| Compound | Symmetry | Case | measured | Method | Result |
|---|---|---|---|---|---|
| lanthanum platinum aluminum germanide LaPtAl2Ge | I4mm | - | - | r2SCAN meta-GGA | B0 102 GPa |
| Sc4Ge2N | I4/mmm | - | - | r2SCAN meta-GGA | Bader partial charge averaged over Sc sites 1.57 e; Bader partial charge averaged over Ge sites -2.16 e; Bader partial charge averaged over N sites -1.97 e |
| Ag2HgSiTe2Se2 | Fmm2 | - | - | r2SCAN+rVV10 | energy above the convex hull 77 meV atom⁻¹; crystal binding energy relative to isolated atoms 2.97 eV per atom; mass density 6.31 g/cm^3; formation enthalpy with spin-orbit coupling -0.181 eV per atom |
| AlB2-type MgB2 | P6/mmm | - | resistivity = 14.4 μΩ cm (polycrystal, 300 K, fully dense, minor MgO, four-probe) | r2SCAN meta-GGA | bulk resistivity at room temperature 6.4 μΩ-cm |
| Hf-Al-Pd compound HfAlPd6 | P4/mmm | - | - | PET-OMat-S (machine-learned potential) | VRH shear modulus G 67.12 GPa; polycrystalline Young's modulus (Hill) 177.4 GPa; elastic modulus C11 227.1 GPa; elastic modulus C12 136.4 GPa; elastic modulus C13 138.2 GPa; elastic modulus C33 211.4 GPa |
| cobalt nickel boride CoNiB | Fmmm | - | - | r2SCAN meta-GGA | Drude plasma energy ħΩ_p 2.94 eV; rms electron group velocity at EF 2.31 ×10⁵ m/s; ρ·λ 14.3 ×10⁻¹⁶ Ω m²; lowest plasma frequency ωp 2.39 eV; ħω_p (max) 3.58 eV; ρ0λ along the best axis 10.8 ×10⁻¹⁶ Ω m² |
| TaNi2Rh | Amm2 | - | - | r2SCAN meta-GGA | partial DOS of Ta 5d states at EF per eV and Ta atom 0.23; partial DOS of Ni 3d states at EF per eV and Ni atom 0.28; partial DOS of Rh 4d states at EF per eV and Rh atom 0.21 |
| orthorhombic KCN | Pmmn | (100) facet, top layer KCN, then KCN, from the bulk band edges | - | r2SCAN meta-GGA | surface electron affinity 0.70 eV |
| nickel platinum fluoride NiPtF6 | P-31c | - | - | HSE06 hybrid DFT | calculated smallest valence-to-conduction band separation at the same k-point 4.28 eV; bandgap calculated with spin–orbit coupling (SOC) 4.02 eV |
| W-Al-Cu compound WAlCu | I4mm | - | - | PET-OMat-S (machine-learned potential) | elastic modulus C44 103.7 GPa; Poisson's ratio (Voigt–Reuss–Hill average) 0.327; vL (polycrystal) 4.945 km/s; isotropic aggregate VS 2.506 km/s; Debye characteristic temperature from elastic data 345.3 K |
| C16H12Cl2N2S3 | C2/c | - | - | r2SCAN+rVV10 | average electron effective mass 2.50 m₀ |
| Sr-Ag-Al compound SrAg6Al4 | P-6m2 | - | - | r2SCAN meta-GGA | NN Ag–Al separation 2.60 angstrom; NN Sr–Ag separation 3.42 angstrom |